DFT results

AlGd₂Ni₂ (001) surface (space group Immm, orthorhombic) by RPBE -> H adsorption energy (RPBE) -0.35 eV, CO adsorption energy using the revised PBE functional of Hammer, Hansen and Nørskov -1.177 eV, difference in adsorption energy (H minus CO) calculated with the RPBE functional 0.83 eV
BeNi₆Ta (111) surface (space group Fm3̄m, cubic) by RPBE -> H adsorption energy (RPBE) -0.68 eV, N adsorption energy (RPBE) -0.11 eV, RPBE adsorption energy of H relative to that of N -0.57 eV
half-Heusler AuScSn (110) surface (space group F4̄3m, cubic), slab: large by RPBE -> H adsorption energy (RPBE) -0.28 eV, CO adsorption energy using the revised PBE functional of Hammer, Hansen and Nørskov -0.77 eV, difference in adsorption energy (H minus CO) calculated with the RPBE functional 0.49 eV